Computed values

MgPb4S5 in C2/m, #12, Au substitutional on Pb (site 1 of 2), 1 in 12 | WC | computed width of the largest electronic gap close to EF: 0.602 eV | computed energy separation between the highest filled and lowest empty states: 0.000 eV